First-principles data

Compound, Symmetry, Functional, Remark, Result
Eu3InO, "Pm-3m, no. 221", GGA-PBEsol, other calculations of this phase find no net moment, total magnetic moment 21.13 μB per formula unit
CdZnSb2, "Pca2_1, no. 29", r²SCAN, -, magnetic moment 0.00 μB/formula unit
RhAu, "P4/mmm, no. 123", LDA+SOC, -, total spin moment 0.00 μB/formula unit
Y3C2, "P-3m1, no. 164", r²SCAN, -, magnetic moment per formula unit 0.00 μB
K3Ba2MgSb3, "Amm2, no. 38", HSE, -, magnetic moment 0.00 μB/formula unit
MnZn3, "Pm-3m, no. 221", r²SCAN, not the ground state, net moment 3.21 μB/formula unit
Ti2Ta3Re3N12, "P-62m, no. 189", r²SCAN, the magnetic order is undecided, net magnetic moment 1.10 μB/formula unit
Sr(ClO2)2, Cm, r²SCAN, -, magnetic moment 0.00 μB/formula unit
Sr2CdIrO6, "C2/m, no. 12", r²SCAN, -, total magnetic moment 0.00 μB/formula unit
TlLaSe2, "Pmmn, no. 59", HSEsol, -, net moment per formula unit 0.00 μB
pentavanadium trisilicide, "I4/mcm, no. 140", vdW-DF2, -, total magnetic moment per formula unit 0.00 μB
lithium hydroxide chloride, "Pmma, no. 51", r2SCAN+rVV10, -, total magnetic moment 0.00 μB per formula unit
Cu3Mg16O19, "P1, no. 1", r2SCAN+U, the magnetic order is undecided, magnetic moment 3.00 μB/formula unit
RaBaBi, "P4/nmm, no. 129", r2SCAN+rVV10, -, total magnetic moment 0.00 μB per formula unit
K2CuP, "Cmcm, no. 63", r²SCAN, -, total magnetic moment 0.00 μB per formula unit
CaMnSe3, "I4/m, no. 87", GGA-PBEsol, not the ground state; doubtful: the cell's symmetry or starting geometry may have kept it from a lower structure, total spin moment 0.02 μB per formula unit